First-principles data

LaPtAlO6 in No. 149
functional: DFT (r2SCAN)
phonon entropy S_ph(50 K): 16.2 J/(mol K)
phonon entropy S_ph(100 K): 49.5 J/(mol K)
phonon entropy S_ph(200 K): 117.9 J/(mol K)
phonon entropy S_ph(298 K): 179.1 J/(mol K)
phonon entropy S_ph(600 K): 312.3 J/(mol K)
phonon entropy S_ph(1000 K): 422.1 J/(mol K)

Nb2PtN in No. 63
functional: DFT (r2SCAN)
energy above the convex hull: 49 meV atom⁻¹
energy of cohesion: 6.81 eV/atom
electronic density of states at the Fermi level N(E_F): 0.43 per eV per atom
γ_band: 4.04 mJ/(mol K²)
calculated density: 12.03 g/cm^3
formation energy with SOC: -0.974 eV/atom

Sc2Fe2CoAl in C2/m
functional: PBEsol+DMFT
Sommerfeld coefficient γ: 75.30 mJ/(mol K²)

Y2Rh2Zn15 in No. 166
functional: DFT (r2SCAN)
energy above the convex hull: 30 meV atom⁻¹
energy of cohesion: 2.52 eV/atom
electronic density of states at the Fermi level N(E_F): 0.27 per eV per atom
γ_band: 12.3 mJ/(mol K²)
calculated density: 7.76 g/cm^3

NbCoAl in No. 38
functional: DFT (r2SCAN)
energy above the convex hull: 112 meV atom⁻¹
energy of cohesion: 5.25 eV/atom
electronic density of states at the Fermi level N(E_F): 0.78 per eV per atom
γ_band: 5.52 mJ/(mol K²)
calculated density: 7.05 g/cm^3

CoAg2Al2(110) surface in No. 107, thickness t = 14.6 Å
functional: PBEsol+DMFT
Sommerfeld coefficient γ: 16.850 mJ/(mol K²)

MnTa6C3S6 in No. 12
functional: DFT (r2SCAN)
energy above the convex hull: 0.0 meV atom⁻¹
energy of cohesion: 6.78 eV/atom
electronic density of states at the Fermi level N(E_F): 0.24 per eV per atom
γ_band: 9.1 mJ/(mol K²)
calculated density: 9.03 g/cm^3
formation energy with SOC: -1.053 eV/atom

LuAlO3 in No. 62
functional: DFT (r2SCAN)
Cv (T = 50 K): 11.5 J/(mol K)
Cv (T = 100 K): 29.5 J/(mol K)
Cv (T = 200 K): 67.0 J/(mol K)
Cv (T = 298 K): 90.0 J/(mol K)
Cv (T = 600 K): 114.0 J/(mol K)
Cv (T = 1000 K): 120.5 J/(mol K)

Rh2NbGa in P4/mmm
functional: DFT (r2SCAN)
energy above the convex hull: 38 meV atom⁻¹
energy of cohesion: 5.69 eV/atom
electronic density of states at the Fermi level N(E_F): 0.48 per eV per atom
γ_band: 4.56 mJ/(mol K²)
calculated density: 10.5 g/cm^3

AgBiSCl2 in No. 63
functional: PET-OMAD-S (machine-learned potential)
lowest optical-branch frequency at the BZ center (negative for an imaginary mode): 32.09 cm⁻¹
mean coefficient of linear thermal expansion at T = 300 K: 20.92 ×10⁻⁶ K⁻¹
Grüneisen constant γ at 300 K: 1.552
C_P(T = 300 K): 122.35 J/(mol K)
entropy at 298.15 K: 207.05 J/(mol K)

Fe4Co3 in No. 166
functional: DFT (r2SCAN)
energy above the convex hull: 89 meV atom⁻¹
energy of cohesion: 4.80 eV/atom
electronic density of states at the Fermi level N(E_F): 0.47 per eV per atom
γ_band: 7.77 mJ/(mol K²)
calculated density: 8.33 g/cm^3

YMnFeB2 in No. 119
functional: DFT (r2SCAN)
energy above the convex hull: 58 meV atom⁻¹
energy of cohesion: 5.24 eV/atom
electronic density of states at the Fermi level N(E_F): 0.43 per eV per atom
γ_band: 5.05 mJ/(mol K²)
calculated density: 5.96 g/cm^3

ordered Sr0.75Ca0.25Rh2 in No. 160
functional: DFT (r2SCAN)
energy above the convex hull: 10 meV atom⁻¹
energy of cohesion: 4.56 eV/atom
electronic density of states at the Fermi level N(E_F): 0.75 per eV per atom
γ_band: 5.28 mJ/(mol K²)
calculated density: 8.37 g/cm^3

CaMg2In in No. 59
functional: DFT (r2SCAN)
energy above the convex hull: 29 meV atom⁻¹
energy of cohesion: 2.26 eV/atom
electronic density of states at the Fermi level N(E_F): 0.35 per eV per atom
γ_band: 3.32 mJ/(mol K²)
calculated density: 3.19 g/cm^3

FeRh2Al8, (001) slab, around 11 Å in thickness, indices relative to the ordered structure's axes, outermost Al exchanged for In
functional: PBEsol+DMFT
Sommerfeld coefficient γ: 15.18 mJ/(mol K²)

In5As3Se3 in No. 25
functional: r2SCAN+rVV10
Cv (T = 50 K): 111 J/(mol K)
Cv (T = 100 K): 192 J/(mol K)
Cv (T = 200 K): 248 J/(mol K)
Cv (T = 298 K): 262 J/(mol K)
Cv (T = 600 K): 271 J/(mol K)
Cv (T = 1000 K): 273 J/(mol K)

SrCa2WN4 in No. 61
functional: DFT (r2SCAN)
Cv (T = 50 K): 32.0 J/(mol K)
Cv (T = 100 K): 80.0 J/(mol K)
Cv (T = 200 K): 132.8 J/(mol K)
Cv (T = 298 K): 157.6 J/(mol K)
Cv (T = 600 K): 185.6 J/(mol K)
Cv (T = 1000 K): 194.4 J/(mol K)

La6SbSe3S2 in C2/m
functional: r2SCAN+rVV10
energy above the convex hull: 31 meV atom⁻¹
energy of cohesion: 5.72 eV/atom
electronic density of states at the Fermi level N(E_F): 0.53 per eV per atom
γ_band: 15.1 mJ/(mol K²)
calculated density: 6.15 g/cm^3
formation energy with SOC: -2.187 eV/atom

MgTiFe4 in No. 216, ε_[111] = +1%, uniaxial
functional: PBEsol+DMFT
Sommerfeld coefficient γ: 66.78 mJ/(mol K²)

Zn2SnSiN4 in No. 82
functional: DFT (r2SCAN)
Cv (T = 50 K): 19.2 J/(mol K)
Cv (T = 100 K): 55.2 J/(mol K)
Cv (T = 200 K): 104.8 J/(mol K)
Cv (T = 298 K): 138.4 J/(mol K)
Cv (T = 600 K): 179.2 J/(mol K)
Cv (T = 1000 K): 191.2 J/(mol K)

MgGaVO4 in No. 91
functional: r2SCAN+U
phonon entropy S_ph(50 K): 2.8 J/(mol K)
phonon entropy S_ph(100 K): 16.1 J/(mol K)
phonon entropy S_ph(200 K): 59.5 J/(mol K)
phonon entropy S_ph(298 K): 103.6 J/(mol K)
phonon entropy S_ph(600 K): 205.8 J/(mol K)
phonon entropy S_ph(1000 K): 289.8 J/(mol K)

CaThGe3O9 in R-3
functional: r2SCAN, harmonic
ratio of the frequencies just above and just below the lowest phonon gap in r2SCAN (1 for a gapless spectrum): 1
ZPVE (r²SCAN): 71.5 meV atom⁻¹
phonon entropy at 298 K calculated with r2SCAN: 248 J/(mol K)

La2Co in No. 12
functional: r2SCAN+rVV10
energy above the convex hull: 60 meV atom⁻¹
energy of cohesion: 4.47 eV/atom
electronic density of states at the Fermi level N(E_F): 0.62 per eV per atom
γ_band: 4.35 mJ/(mol K²)
calculated density: 6.72 g/cm^3

Rb3Zn2F8 in No. 166
functional: DFT (r2SCAN)
energy above the convex hull: 114 meV atom⁻¹
energy of cohesion: 3.48 eV/atom
electronic density of states at the Fermi level N(E_F): 0.91 per eV per atom
γ_band: 27.8 mJ/(mol K²)
calculated density: 3.86 g/cm^3

SrCu3O4 in No. 65, ε_[010] = -1.5%, uniaxial
functional: PBEsol+DMFT
Sommerfeld coefficient γ: 25.272 mJ/(mol K²)

Mg2Rh3Ge2 in No. 160
functional: DFT (r2SCAN)
energy above the convex hull: 59 meV atom⁻¹
energy of cohesion: 4.49 eV/atom
electronic density of states at the Fermi level N(E_F): 0.54 per eV per atom
γ_band: 8.96 mJ/(mol K²)
calculated density: 7.73 g/cm^3

corundum-type V2O3
functional: PBEsol+DMFT
Sommerfeld coefficient γ: 78.30 mJ/(mol K²)

Ca8Au3As2 in No. 65
functional: DFT (r2SCAN)
energy above the convex hull: 77 meV atom⁻¹
energy of cohesion: 3.41 eV/atom
electronic density of states at the Fermi level N(E_F): 0.48 per eV per atom
γ_band: 14.8 mJ/(mol K²)
calculated density: 4.85 g/cm^3
formation energy with SOC: -0.906 eV/atom

CoNiAl2 in No. 123
functional: PBEsol+DMFT
Sommerfeld coefficient γ: 10.764 mJ/(mol K²)

ZrTi2Ni2Pd2As4 in No. 6
functional: DFT (r2SCAN)
energy above the convex hull: 50 meV atom⁻¹
energy of cohesion: 4.77 eV/atom
electronic density of states at the Fermi level N(E_F): 0.13 per eV per atom
γ_band: 3.5 mJ/(mol K²)
calculated density: 7.62 g/cm^3

Ni9GaB8 in Cmcm
functional: DFT (r2SCAN)
energy above the convex hull: 26 meV atom⁻¹
energy of cohesion: 5.48 eV/atom
electronic density of states at the Fermi level N(E_F): 0.45 per eV per atom
γ_band: 19.1 mJ/(mol K²)
calculated density: 7.46 g/cm^3

PtAuAl4 in P4/mmm
functional: DFT (r2SCAN)
energy above the convex hull: 0.0 meV atom⁻¹
energy of cohesion: 4.65 eV/atom
electronic density of states at the Fermi level N(E_F): 0.34 per eV per atom
γ_band: 4.80 mJ/(mol K²)
calculated density: 7.84 g/cm^3
formation energy with SOC: -0.759 eV/atom